First-principles data

## α-CuInSe2
r²SCAN+rVV10 results
volume of the unit cell: 387.7 Å³
number of atoms in the cell: 16
volume per atom: 24.23 Å³

## Zr7O8N4 in P1, No. 1
r2SCAN results
volume of the unit cell: 232.6 Å³
number of formula units Z: 1

## YNi2Si2 in I4/mmm, No. 139
vdW-DF-cx results
volume of the unit cell (10 atoms): 147.4 Å³
volume per atom: 14.74 Å³

## RuSi2 in Fm-3m, No. 225
r2SCAN results
volume of the unit cell: 180.3 Å³
number of atoms in the cell: 12

## CoCuAl3 in P3m1, No. 156
EAM (force field) results
volume of the unit cell (Z = 1): 78.68 Å³

## WSe3 in Pm-3m, No. 221
GFN1-xTB (tight binding) results
volume of the unit cell (4 atoms): 117.8 Å³

## Rb2In2As2O in C2/m, No. 12
LDA results
volume of the unit cell: 361.2 Å³
number of formula units Z: 2
volume per atom: 25.80 Å³

## LiBN2H6 in C2
HSE06 results
volume of the unit cell (Z = 2): 169.8 Å³

## Mg6CuSb in Amm2, No. 38
PET-OMat-S (machine-learned potential) results
volume of the unit cell: 345.1 Å³
number of formula units Z: 2

## In3Al2P3N2 in R3m, No. 160
r2SCAN results
volume of the unit cell (hexagonal axes): 577.5 Å³
number of atoms in the cell: 30

## Pt2Co2GeSi3 in Pm, No. 6
MACE-MPA-0 (machine-learned potential) results
volume of the unit cell: 110.8 Å³
number of atoms in the cell: 8

## HfSnO4 in P21212
r²SCAN+rVV10 results
volume of the unit cell (Z = 2): 143.4 Å³

## MgPbSSe in R3m, No. 160
PET-MAD-S 1.6 (machine-learned potential) results
volume of the unit cell (hexagonal axes): 281.3 Å³
number of atoms in the cell: 12
volume per atom: 23.44 Å³

## RbBa2Sr2Ca2H5S4 in I4/mmm
r2SCAN results
volume of the unit cell: 745.6 Å³
number of atoms in the cell: 32

## Ti6Fe24AlSi17 in Immm, No. 71
r2SCAN results
volume of the unit cell (Z = 2): 1030 Å³

## V2Mn5Co2Al3 in P-3m1, No. 164
r2SCAN results
volume of the unit cell (Z = 1): 154.3 Å³
volume per atom: 12.86 Å³

## C15 TaV2
r2SCAN results
volume of the unit cell: 357.8 Å³
number of atoms in the cell: 24

## SiTe2Se2 in P31, No. 144
r²SCAN+rVV10 results
volume of the unit cell: 1032 Å³
number of atoms in the cell: 30
volume per atom: 34.39 Å³

## 2H delafossite CuGaO2
MACE-MPA-0 (machine-learned potential) results
volume of the unit cell: 91.81 Å³
number of formula units Z: 2

## Zr2SiC in P63/mmc, No. 194
PBEsol results
volume of the unit cell (8 atoms): 126.0 Å³
volume per atom: 15.75 Å³

## TiW3 in Cmcm
r2SCAN results
volume of the unit cell: 252.7 Å³
number of formula units Z: 4

## beta-BaB2O4
PBEsol results
volume of the unit cell (hexagonal axes): 1709 Å³
number of atoms in the cell: 126

## BaPdInZn2 in I4mm, No. 107
r2SCAN results
volume of the unit cell (10 atoms): 235.7 Å³

## CuTe in P3m1
r²SCAN+D4 results
volume of the unit cell (Z = 3): 140.3 Å³